Computed values

r2SCAN gives Ni8As (space group I4/mmm) an ε$_2$ at 0.5 eV excluding the intraband (Drude) term of 105, an ε$_2$ at 0.75 eV excluding the intraband (Drude) term of 65, an ε$_2$ at 1 eV excluding the intraband (Drude) term of 48, an ε$_2$ at 1.25 eV excluding the intraband (Drude) term of 41, an ε$_2$ at 1.5 eV excluding the intraband (Drude) term of 34 and an ε$_2$ at 2 eV excluding the intraband (Drude) term of 21.